Computed values

At the DFT (r2SCAN) level, Nb$_{4}$ZrC$_{4}$ (I4/m) shows a unit cell volume of 231.1 Å³ and a number of atoms in the cell of 18.